We ran HSE06 hybrid DFT on monoclinic SSe8 (space group C2) and found that its calculated energy gap is 1.72 eV.
When the (10-10) surface plane of hexagonal AgHoPb (space group P6_3mc) (outermost layer AgPb, subsurface 2 Ho) is calculated with r2SCAN meta-GGA, the displacement of surface silver atoms away from the middle of the slab is -0.02 angstrom and the displacement of surface lead atoms away from the middle of the slab is 0.16 angstrom.
When monoclinic C14H12N2O6 (space group P2_1/c) is calculated with r2SCAN+rVV10, the electron effective mass along a direction 2° from the reciprocal axis c* is 4.1 m_0, the effective mass of electrons at an angle of 2° to the crystallographic a axis is 13 m_0 and the effective mass of electrons along the crystallographic b axis is 28 m_0.
When 1T-hafnium ditelluride (calculated at 300 K) is calculated with r2SCAN+rVV10, the median velocity of phonons carrying heat along the worst-conducting direction is 0.98 km/s and the median lifetime of phonons carrying heat along the worst-conducting direction is 87 ps.
When CsCuSe (space group Cmcm) is calculated with DFT-LDA, the conduction-band effective mass is 0.51 m_0.
When GdCuS2 (space group P21/c) is calculated with r2SCAN meta-GGA, the occupation n_5d per Gd atom is 1.9, the occupation n_4f per Gd atom is 7.1, the VBM-referenced center of mass of the occupied Gd 4f partial DOS is -5.06 eV, the occupation n_3d per Cu atom is 9.7, the VBM-referenced center of mass of the occupied Cu 3d partial DOS is -2.12 eV and the occupation n_3p per S atom is 4.8.
We ran the RPA on a reaction (on r2SCAN's orbitals) on orthorhombic Ni3Sc4Si (space group Pmm2) and found that its exothermicity of H2 uptake (RPA) is 1.97 eV per molecule.
We ran r2SCAN+rVV10 and r2SCAN on orthorhombic Cs2Te3 (space group Cmc2_1) and found that its elastic stiffness constant C44 is 6.1 GPa, its elastic stiffness constant C55 is 11.3 GPa and its elastic stiffness constant C66 is 9.4 GPa.
When the point defect Sb_i in rhombohedral ordered Ga0.8Al0.2Sb (space group R3m) is calculated with r2SCAN+rVV10 with HSE06 band edges, the ZPL (e⁻ capture at q = 0) is 0.52 eV and the d_FC (electron capture, initial charge state 0) is 0.31 eV.
We ran r2SCAN meta-GGA on cubic Mo3Zn (space group Pm-3n) and found that its crystal density is 9.78 g/cm^3, its energy relative to competing phases is 54 meV atom⁻¹, its cohesive energy (E_coh) is 4.55 eV atom⁻¹ and its D(E_F) is 0.62 per eV per atom.
We ran r2SCAN meta-GGA on the (111) surface plane of monoclinic Pt7Sc3Si4 (space group C2/m) and found that its WF is 4.43 eV.
We ran r2SCAN meta-GGA on tetragonal AgFePSr (space group P4/nmm) and found that its average Bader charge of Sr is 1.38 e, its average Bader charge of Fe is 0.46 e, its average Bader charge of Ag is -0.48 e and its average Bader charge of P is -1.36 e.
We ran rev-vdW-DF2 on AuAsS2 (space group Cm) and found that its formation energy per atom is 0.00 eV atom⁻¹.
When hexagonal Ag4Al6Ba (space group P-6m2) is calculated with r2SCAN meta-GGA, the G-modulus is 37.0 GPa, the modulus of elasticity is 95.8 GPa, the Poisson ratio is 0.29, the crystal density is 5.70 g/cm^3, the bulk modulus is 77.6 GPa and the universal anisotropic index is 0.11.
When triclinic B9Cu4Se9 (space group P-1) is calculated with r2SCANh, the average volume per atom is 20.6 Å3/atom.
When monoclinic CrHf2S6Tl2 (space group C2/m) is calculated with r2SCAN shifted to the HSE06 gap, the calculated excess of the optical onset over the energy gap is 0.13 eV, the lowest photon energy with direct absorption coefficient α_dir ≥ 10 μm⁻¹ is 1.60 eV, the direct contribution to the absorption coefficient at 589 nm is 17 per μm and the theoretical maximum power conversion efficiency of a 0.5 μm thick solar cell from direct absorption is 29.6 %.
When the point defect Mo_Ta in orthorhombic Pt3Se8Ta2 (space group Pbam) (optimal growth conditions for forming the defect) is calculated with r2SCAN with HSE06 band edges (remark: further charges may be stable), the defect formation energy ΔH_D,q (q = +1, E_F = E_V) is -0.05 eV, the defect formation energy ΔH_D,q (q = 0, E_F = E_V) is 0.76 eV and the defect formation energy ΔH_D,q (q = -1, E_F = E_V) is 2.08 eV.
We ran r2SCAN meta-GGA on ScHf2Ni4Si4 (space group Immm) and found that its elastic stiffness constant C11 is 321 GPa, its elastic stiffness constant C12 is 112 GPa, its elastic stiffness constant C13 is 101 GPa, its elastic stiffness constant C22 is 296 GPa, its elastic stiffness constant C23 is 86.8 GPa and its elastic stiffness constant C33 is 351 GPa.
We ran r2SCAN meta-GGA on tetragonal AuCa4Rh (space group P4/mmm) and found that its resistivity × MFP, worst axis is 38.1 ×10⁻¹⁶ Ω m².
When orthorhombic Ge2Zn2Zr (space group Cmcm) is calculated with r2SCAN meta-GGA, the imaginary part of the interband dielectric function at 0.5 eV is 46, the imaginary part of the interband dielectric function at 0.75 eV is 38, the imaginary part of the interband dielectric function at 1 eV is 47, the imaginary part of the interband dielectric function at 1.25 eV is 44, the imaginary part of the interband dielectric function at 1.5 eV is 37 and the imaginary part of the interband dielectric function at 2 eV is 33.
We ran r2SCAN+rVV10 on cesium silver bismuth chloride double perovskite and found that its crystal density is 4.29 g/cm^3, its energy relative to competing phases is -16 meV atom⁻¹ and its cohesive energy (E_coh) is 3.16 eV atom⁻¹.
We ran r2SCAN meta-GGA on tetragonal CeMg (space group P4/mmm) and found that its net spin moment is 0.00 μ_B/atom.
We ran r2SCAN shifted to the HSE06 gap on tetragonal AgCu2S4Ta (space group P-42m) and found that its long-wavelength index of refraction is 2.38, its clamped-ion dielectric permittivity ε(∞) is 5.68, its index of refraction at 589 nm is 2.53, its Δn (long-wavelength limit) is 0.095, its Δn(589 nm) is 0.129 and its Abbe value is 12.
We ran Boltzmann equation in r2SCAN+rVV10 on In4Se3S (space group P63mc) and found that its coherence fraction κ_C/(κ_P + κ_C) at 300 K from r2SCAN BTE calculations is 0.57 %, its max-to-min anisotropy ratio of the phonon thermal conductivity at 300 K from r²SCAN BTE calculations is 13.12, its lowest principal lattice thermal conductivity at 300 K from the phonon Boltzmann equation with r2SCAN force constants is 0.85 W/m-K, its average phonon linewidth-to-frequency ratio at 300 K from the Boltzmann transport equation with r2SCAN is 0.80 % and its lattice thermal conductivity (κ_xx + κ_yy + κ_zz)/3 at 300 K (r2SCAN, BTE) is 7.68 W/m-K.
We ran TPSS on orthorhombic AuTi2V (space group Ama2) and found that its D(E) averaged from about 0.2 eV below to about 0.2 eV above E_F is 0.828 states/eV per atom.
When orthorhombic Au8Ga3 (space group Cmmm) is calculated with r2SCAN meta-GGA, the reflectivity for light of wavelength 450 nm is 68 %, the reflectivity for light of wavelength 550 nm is 81 %, the reflectivity for light of wavelength 633 nm is 83 % and the reflectivity for light of wavelength 650 nm is 84 %.
We ran r2SCAN meta-GGA on orthorhombic Hf5ScZr2 (space group Fmm2) and found that its G-modulus is 56.9 GPa, its modulus of elasticity is 143 GPa, its Poisson ratio is 0.26, its crystal density is 10.2 g/cm^3, its bulk modulus is 99.0 GPa and its universal anisotropic index is 0.01.
When rhombohedral BiPdSn (space group R3m) is calculated with PET-OMat-S (machine-learned potential), the elastic stiffness coefficient c11 is 46.81 GPa, the elastic stiffness coefficient c12 is 42.42 GPa, the elastic stiffness coefficient c13 is 48.04 GPa, the elastic stiffness coefficient c33 is 75.62 GPa and the elastic stiffness coefficient c44 is 7.15 GPa.
We ran r2SCAN meta-GGA on Sr5Pd2Zn5 (space group C2/m) and found that its plasma energy ħω_p is 3.47 eV, its RMS Fermi velocity is 4.82 ×10⁵ m/s, its λ × ρ_0 is 21.8 ×10⁻¹⁶ Ω m², its lowest Drude plasma frequency is 3.08 eV, its ω_p,max is 3.77 eV and its best-axis ρλ is 18.0 ×10⁻¹⁶ Ω m².
When tetragonal As2Pd2Sr (space group P4/nmm) is calculated with r2SCAN meta-GGA, the lightness in the CIE L*a*b* color space is 79, the a* is -2, the CIELAB yellow-blue coordinate b* is 30 and the CIE 1976 a,b chroma is 30.
When tetragonal tungsten bronze CeK2O15Ta5 is calculated with r2SCAN+U, the formation energy per atom is -3.27 eV atom⁻¹.
We ran DFT (PBEsol) on tetragonal CoGaGe (space group P4/nmm) and found that its electrical resistivity at 300 K is 23.0 μΩ-cm.